First-principles data

r²SCAN predicts that Sr2NiIr2 (Immm) has a real permittivity ε′ at 633 nm of -0.77 and an imaginary part of the dielectric function at 633 nm of 12.

r²SCAN gives Ga<sub>2</sub>Cu<sub>2</sub>Mg<sub>7</sub> (C2/m) a real permittivity ε′ at 633 nm of -27 and an imaginary part of the dielectric function at 633 nm of 22.

r²SCAN gives In<sub>3</sub>Pt<sub>2</sub>Y<sub>2</sub> (C2/m) a real permittivity ε′ at 633 nm of -4.8 and an imaginary part of the dielectric function at 633 nm of 17.

r²SCAN predicts that Mg3MnAu4 (P4/mmm) has a real permittivity ε′ at 633 nm of -22 and an imaginary part of the dielectric function at 633 nm of 13.

r²SCAN gives Ru<sub>4</sub>MnTi<sub>5</sub> (P4/mmm) a real permittivity ε′ at 633 nm of 18 and an imaginary part of the dielectric function at 633 nm of 32.

r²SCAN predicts that ZnRh<sub>3</sub>Ca<sub>3</sub> (Cmcm) has a real permittivity ε′ at 633 nm of -1.6 and an imaginary part of the dielectric function at 633 nm of 18.

r²SCAN predicts that CaZr4Ru5 (P4/mmm) has a real permittivity ε′ at 633 nm of 1.0 and an imaginary part of the dielectric function at 633 nm of 18.

r²SCAN predicts that Au<sub>2</sub>CeNaP<sub>2</sub> (P-3m1) has a real permittivity ε′ at 633 nm of 12 and an imaginary part of the dielectric function at 633 nm of 15.

r²SCAN predicts that Sn<sub>3</sub>Pd<sub>2</sub>RhYLa<sub>2</sub> (Amm2) has a real permittivity ε′ at 633 nm of 4.9 and an imaginary part of the dielectric function at 633 nm of 20.

r2SCAN+rVV10 predicts that SnGaSe<sub>3</sub> (Cmc2<sub>1</sub>) has a real permittivity ε′ at 633 nm of 13 and an imaginary part of the dielectric function at 633 nm of 5.2.

r²SCAN predicts that Ba2AuGeSi2 (Fmmm) has a real permittivity ε′ at 633 nm of 6.6 and an imaginary part of the dielectric function at 633 nm of 15.

r²SCAN predicts that Ir<sub>5</sub>Rh (Cmmm) has a real permittivity ε′ at 633 nm of -24 and an imaginary part of the dielectric function at 633 nm of 38.

r²SCAN predicts that MgNi (P63/mmc) has a real permittivity ε′ at 633 nm of -9.8 and an imaginary part of the dielectric function at 633 nm of 15.

r²SCAN gives In<sub>2</sub>Mg<sub>4</sub>Ac (R-3m) a real permittivity ε′ at 633 nm of -1.9 and an imaginary part of the dielectric function at 633 nm of 34.

r²SCAN gives SnAgLa<sub>4</sub>O (Cmcm) a real permittivity ε′ at 633 nm of -1.8 and an imaginary part of the dielectric function at 633 nm of 12.

r2SCAN+rVV10 predicts that LaCaSe<sub>2</sub> (I4<sub>1</sub>/amd) has a real permittivity ε′ at 633 nm of 1.7 and an imaginary part of the dielectric function at 633 nm of 2.8.

r²SCAN predicts that InTaTiC (P-6m2) has a real permittivity ε′ at 633 nm of 5.2 and an imaginary part of the dielectric function at 633 nm of 16.

r²SCAN predicts that MoTiSb<sub>4</sub> (Cm) has a real permittivity ε′ at 633 nm of 15 and an imaginary part of the dielectric function at 633 nm of 23.

r²SCAN predicts that GaEu (C2/m) has a real permittivity ε′ at 633 nm of -1.9 and an imaginary part of the dielectric function at 633 nm of 19.

r²SCAN predicts that SnAu<sub>2</sub>Sr<sub>3</sub> (P4/mmm) has a real permittivity ε′ at 633 nm of -6.7 and an imaginary part of the dielectric function at 633 nm of 9.1.

r²SCAN gives Ag3Te2Se (Immm) a real permittivity ε′ at 633 nm of -8.8 and an imaginary part of the dielectric function at 633 nm of 1.3.

r²SCAN gives Au<sub>5</sub>Ba (P6/mmm) a real permittivity ε′ at 633 nm of -4.6 and an imaginary part of the dielectric function at 633 nm of 9.8.

r²SCAN gives ordered Sr<sub>0.5</sub>Ca<sub>1.5</sub>Zn (P4mm) a real permittivity ε′ at 633 nm of -11 and an imaginary part of the dielectric function at 633 nm of 6.7.

r²SCAN gives MgCuSi (P4/nmm) a real permittivity ε′ at 633 nm of -1.2 and an imaginary part of the dielectric function at 633 nm of 5.9.